First-principles data

Compound	Symmetry	Method	Result
zinc silicate	R-3	RPBE	cell volume V (hexagonal axes, 126 atoms) 1677 Å³; volume per atom 13.31 Å³
BaBiSb	P-6m2	PBEsol	conventional cell volume (Z = 1) 108.1 Å³
LuBeGe	P-6m2	r²SCAN+rVV10	unit cell volume (3 atoms) 49.95 Å³
rock-salt cadmium sulfide	Fm-3m	PET-MAD-S 1.6 (machine-learned potential)	cell volume (8 atoms) 161.6 Å³; volume per atom 20.20 Å³
TiRuIrAl	F-43m	LDA	volume of the unit cell (Z = 4) 215.3 Å³
YSc2InN4	I-4m2	PET-MAD-S 1.6 (machine-learned potential)	unit cell volume (16 atoms) 201.0 Å³
LiClF6	R-3	PBEsol	unit cell volume (hexagonal axes, 24 atoms) 340.4 Å³
C2H4As4O4	P21/m	HSE06+D3	cell volume (28 atoms) 371.3 Å³; volume per atom 13.26 Å³
Cu21SiGe2	Immm	PBEsol	conventional cell volume (Z = 2) 557.8 Å³
Y2ScIn2N5	Immm	PBE	unit cell volume (20 atoms) 267.9 Å³
ordered PbS0.5Se0.5	R-3m	LDA	unit cell volume (hexagonal axes, 12 atoms) 313.4 Å³; volume per atom 26.11 Å³
Ag3SiTe4	I-42m	PBEsol	volume of the conventional unit cell 471.0 Å³; number of formula units Z 2
cobalt aluminide	P2_13	PBE	unit cell volume 96.84 Å³; number of formula units Z 4
V6RhAs	Pm-3	r2SCAN	unit cell volume (Z = 1) 106.3 Å³
GeSnSe2	C2/m	HISS	volume of the unit cell (8 atoms) 197.5 Å³
Hg6O3Br	P-1	r²SCAN+D4	volume of the conventional unit cell 469.0 Å³; number of atoms in the cell 20; volume per atom 23.45 Å³
Ca2SbI	R-3m	r²SCAN+rVV10	cell volume (hexagonal axes, 12 atoms) 409.9 Å³; volume per atom 34.16 Å³
Cu4Cd2SiGeS8	Pm	HSE06	cell volume (16 atoms) 317.0 Å³
chalcopyrite magnesium silicon phosphide	-	LDA	unit cell volume 324.7 Å³; number of formula units Z 4
FeNi5	P2/m	r2SCAN	volume of the conventional unit cell 64.33 Å³; number of formula units Z 1
In3Al5As3Sb5	R3m	PBEsol	cell volume (hexagonal axes) 1378 Å³; number of formula units Z 3
MnAu6Ag2	C2/m	PBEsol	cell volume 298.8 Å³; number of formula units Z 2
CaAuGe2	Cmcm	PBEsol	cell volume V 335.7 Å³; number of formula units Z 4
In3Ga	Pm-3m	optPBE-vdW	volume of the conventional unit cell 105.4 Å³; number of formula units Z 1
Na2CuBe3P3	R3m	PBEsol	cell volume (hexagonal axes) 422.6 Å³; number of atoms in the cell 27
TiW7	P4/mmm	r2SCAN	cell volume V (Z = 1) 127.1 Å³
TaVN2	P-6	PET-OMAD-S (machine-learned potential)	volume of the unit cell (12 atoms) 124.0 Å³; volume per atom 10.33 Å³
C10H15Cl2N3Zn	P-1	r²SCAN+rVV10	cell volume V 608.2 Å³; number of formula units Z 2
Na2ThF6	Immm	r2SCAN	volume of the unit cell 257.7 Å³; number of formula units Z 2
SrZnSi	P-6m2	revTPSS	unit cell volume 70.74 Å³; number of atoms in the cell 3; volume per atom 23.58 Å³
inverse spinel iron(II,III) oxide	-	rVV10	cell volume (Z = 8) 595.8 Å³
germanium nitride	P-3m1	r2SCAN	unit cell volume (Z = 1) 78.61 Å³; volume per atom 11.23 Å³